We ran r2SCAN on TmMo6Se8 Chevrel phase and found that its average imaginary part of the interband relative permittivity (800–2500 nm) is 3.8.
When YCoNiGe2 (I-4m2) is calculated with r2SCAN, the 4s orbital population per Ge atom (occupied states) is 1.4, the normalized first moment of the occupied Ge 4s projected density of states about E_F is -9.42 eV, the 4p orbital population per Ge atom (occupied states) is 3.1 and the normalized first moment of the occupied Ge 4p projected density of states about E_F is -3.60 eV.
When VPdGa (P6_3/mmc) is calculated with r2SCAN+rVV10 (remark: not the ground state; doubtful), the E_form is -0.3 eV atom⁻¹.
We ran r2SCAN on Tm12Fe3In2 (I4/mmm) and found that its bulk modulus B_0 is 56 GPa.
When Ba2CuO3 (Immm) is calculated with rev-vdW-DF2, the atomic volume is 17 A^3/atom.
We ran r2SCAN+D3(BJ) on a sheet of GaSF (R3m) (1 layer) and found that its cleavage energy E_cl is 0.5 J m-2.
We ran r2SCAN+U+rVV10 on Ni3Si2O5(OH)4 (P31m) and found that its in-plane (ab) electron effective mass is 0.46 m_0 and its electron effective mass along c is 0.51 m_0.
When CdIn2Cl2F2 (C2/m) is calculated with r2SCAN+rVV10, the mean net atomic charge of Cd from Bader analysis is 1.28 e, the mean net atomic charge of In from Bader analysis is 0.86 e, the mean net atomic charge of Cl from Bader analysis is -0.68 e and the mean net atomic charge of F from Bader analysis is -0.82 e.
When a neutral Te vacancy in AgMn2InTe4 (I-42m) (Te-rich) is calculated with r2SCAN+rVV10, the formation energy before geometry optimization is 3.82 eV and the change in total magnetic moment is 0.0 μ_B.
We ran r2SCAN on Cs2KPuO5 (Immm) and found that its hole mass parallel to the c-axis is 2.3 m_0, its m*_h,b is 4.7 m_0 and its hole eff. mass (a direction) is 5.2 m_0.
We ran r2SCAN+U on MnTiO3 (R-3c) and found that its zz component of the Mn electric-field-gradient tensor in its principal axis system is 9.62 ×10²¹ V/m², its η_Q(Mn) is 0.02, its size of the Mn NMR quadrupolar coupling C_Q is 76.8 MHz, its highest zero-field quadrupole resonance frequency of the Mn nuclei is 23.0 MHz, its zz component of the Ti electric-field-gradient tensor in its principal axis system is 0.45 ×10²¹ V/m² and its η_Q(Ti) is 0.10.
We ran r2SCAN+rVV10 on BaCu2SnSe4 (Ama2) and found that its ρ is 5.56 g/cm³, its formation energy with respect to competing phases is 4 meV/atom and its atomization energy per atom is 3.97 eV atom⁻¹. When BaCu2SnSe4 (Ama2) is measured, the density is 5.555 g/cm³ (orthorhombic, X-ray density).
When Ba3Pd2P3 (Cmcm) is calculated with r2SCAN+rVV10, the ħω_p is 2.03 eV, the r.m.s. Fermi speed is 3.94 ×10⁵ m/s, the ρ_0λ product is 51.3 ×10⁻¹⁶ Ω m², the lowest plasma frequency ω_p is 0.46 eV, the largest principal value of ω_p is 3.02 eV and the ρ × λ (best axis) is 24.2 ×10⁻¹⁶ Ω m².
When Sr5Zr3F22 (P2_12_12) is calculated with r2SCAN, the refractive index n_a (E ∥ a) is 1.577, the n (E ∥ b) is 1.553 and the n_c is 1.542.
We ran r2SCAN on Na2AgNpO6 (C2/m) and found that its conduction-band effective mass is 1.50 m_0.
We ran r2SCAN+rVV10 on a self-trapped hole polaron in ZnBr2 (I4_1/acd) and found that its trapping energy is 0.34 eV, its E_t − E_v is 1.38 eV and its lattice deformation energy is 1.04 eV.
When Y2ZnS4 (Fd-3m) is calculated with r2SCAN, the Fröhlich α (electrons) is 0.990, the polaron binding energy for electrons is 39 meV, the polaron effective mass m*_p (electron) is 0.32 m_0, the Frohlich coupling strength for holes is 1.81, the hole polaron stabilization energy is 72 meV and the m* (hole polaron) is 1.5 m_0.
We ran r2SCAN+rVV10 on Tl2TiSb2Se6 (C2/m) and found that its antimony 5s band centre (filled states only, valence band top at zero) is -8.67 eV, its 5p orbital population per Sb atom (occupied states) is 2.4, its 4p orbital population per Se atom (occupied states) is 4.5 and its selenium 4p band centre (filled states only, valence band top at zero) is -3.01 eV.
When Bi14Fe12O39 (C2) is calculated with r2SCAN+rVV10, the net spin moment is 0.0 Bohr magnetons per atom.
When NbAlB4 (Immm) is calculated with r2SCAN, the maximum ρλ over the transport axes is 15.9 ×10⁻¹⁶ Ω m².
We ran r2SCAN on interstitial S in MnP-type NiSi (Pnma) (remark: with the framework broken) and found that its binding energy E_b of one inserted S atom is -3.21 eV.
When AlNbO4 (Pnc2) is calculated with SevenNet-l3i5 (machine-learned potential), the atomic volume is 11 A^3/atom.
When C6H5NS4 (P2_1/c) is calculated with r2SCAN+rVV10, the 2p orbital population per C atom (occupied states) is 2.7, the carbon 2p band centre (filled states only, valence band top at zero) is -5.68 eV, the 1s orbital population per H atom (occupied states) is 0.6, the hydrogen 1s band centre (filled states only, valence band top at zero) is -6.32 eV, the 2p orbital population per N atom (occupied states) is 3.5 and the nitrogen 2p band centre (filled states only, valence band top at zero) is -3.87 eV.
When BaMnTaN3 (Cc) is calculated with r2SCAN, the ρ is 6.99 g/cm³, the formation energy with respect to competing phases is 12 meV/atom and the atomization energy per atom is 5.70 eV atom⁻¹.
We ran r2SCAN + spin-orbit coupling on Ti5VSb2 (P-4m2) and found that its local orbital moment on V for spin quantisation along the c axis is -0.016 μ_B and its m_L(V) with spins along the a direction is -0.021 μ_B.
When Hf2ZrMoO8 (P-42m) is calculated with MACE-MPA-0 (machine-learned potential), the single-crystal elastic constant C11 is 453.8 GPa, the single-crystal elastic constant C12 is 130.1 GPa, the single-crystal elastic constant C13 is 77.21 GPa, the single-crystal elastic constant C33 is 266.8 GPa and the single-crystal elastic constant C44 is -40.38 GPa.
We ran r2SCAN on Sc3Zr (P2_1/m) and found that its shear modulus G is 38.9 GPa, its elastic modulus is 97.2 GPa, its Poisson's ratio is 0.25, its ρ is 3.83 g/cm³, its bulk modulus is 64.1 GPa and its Ranganathan–Ostoja-Starzewski anisotropy index is 0.04.
We ran r2SCAN+rVV10 with HSE06 band edges on Ba2ZrS4(001) (I4/mmm) with a B(01-12) (R-3m) overlayer and found that its VBO (B relative to Ba2ZrS4) is 1.67 eV and its CBO (B relative to Ba2ZrS4) is 2.36 eV.
When ScHfCuGa (F-43m) is calculated with r2SCAN, the reflectance (λ = 450 nm) is 47 %, the reflectance (λ = 550 nm) is 48 %, the reflectance (λ = 633 nm) is 53 % and the reflectance (λ = 650 nm) is 54 %.
When 1L Bi2Te3 supported on Re(10-10) is calculated with r2SCAN+rVV10 (remark: the sheet didn't stay whole), the unrelaxed work of adhesion is 3.428 J m-2, the interlayer spacing at the contact is 1.908 Å, the work function Φ of the contact is 4.844 eV and the ΔE_vac on adding the sheet is -0.270 eV.
We ran r2SCAN+rVV10 on Ag2InAlSe4 (I-4) and found that its atomic volume is 26 A^3/atom.
We ran PBEsol on LaLiBi2 (P4/nmm) (same cell size and shape as LaPdBi2) and found that its lowest ω_opt(Γ) (< 0 if imaginary) is 49.35 1/cm.